DFT results

formula & space group & functional & result \\
\hline
MgCuP & P4/nmm & GGA-PBEsol & cell volume V 88.71 Å³; number of atoms in the cell 6; volume per atom 14.78 Å³ \\
ZnYPO & #166 & r²SCAN+rVV10 & volume of the unit cell (hexagonal axes) 390.2 Å³; number of formula units Z 6; volume per atom 16.26 Å³ \\
TiMoCN & Cm & SevenNet-0 (machine-learned potential) & unit cell volume 262.7 Å³; number of formula units Z 6 \\
Cu2InAlTe4 & I-4 & r²SCAN & unit cell volume (16 atoms) 461.1 Å³ \\